DFT results

Crystal	Symmetry	Theory	Remark	Result
Ga2Ni3Sn2	Cm	SevenNet-l3i5 (machine-learned potential)	-	unit cell volume (14 atoms) 230.0 Å³
W2B	I4/mcm	SevenNet-0 (machine-learned potential)	-	unit cell volume 150.0 Å³; number of formula units Z 4; volume per atom 12.50 Å³
AgCu2InSe4Ti	P-42m	r²SCAN	-	unit cell volume (9 atoms) 228.0 Å³
Zr2Mo2C3	R-3m	r²SCAN	-	unit cell volume (hexagonal axes) 267.1 Å³; number of atoms in the cell 21
Hf5ZrSe8	P1	PBEsol	-	unit cell volume 297.6 Å³; number of formula units Z 1
NbSiZr	I4/mmm	r²SCAN	-	unit cell volume (12 atoms) 217.4 Å³; volume per atom 18.12 Å³
Nb2Ta3Te4	Cm	r²SCAN	doubtful: it relaxed to a cell whose proportions differ from the given one's by over 8%	unit cell volume (Z = 2) 427.2 Å³
S4SnW	Pmma	PBEsol	doubtful: the cells may differ in a second way, such as a distortion that only some of them made, so their differences needn't come from the stated change	unit cell volume (Z = 2) 243.0 Å³
Bi2CuY	P4/nmm	r²SCAN	-	unit cell volume 197.4 Å³; number of atoms in the cell 8; volume per atom 24.67 Å³
Pb3ZrSn2O9	P-3m1	PBE	-	unit cell volume (Z = 1) 214.2 Å³
AsBIn2Sb2	P3m1	r²SCAN+D3(BJ)	-	unit cell volume 159.6 Å³; number of formula units Z 1
TiNbW2Al12	Pmmm	r²SCAN	-	unit cell volume 243.4 Å³; number of formula units Z 1
CSiSn2	P3m1	PBEsol	-	unit cell volume 84.55 Å³; number of formula units Z 1; volume per atom 21.14 Å³
TaWS4	P-6m2	PBE+D3(BJ)	-	unit cell volume (6 atoms) 108.5 Å³
O5Ti2V	Cmcm	r²SCAN+U	-	unit cell volume (Z = 4) 370.9 Å³
Al2Cu3Pd4	P-3m1	EAM (force field)	-	unit cell volume 129.1 Å³; number of atoms in the cell 9; volume per atom 14.35 Å³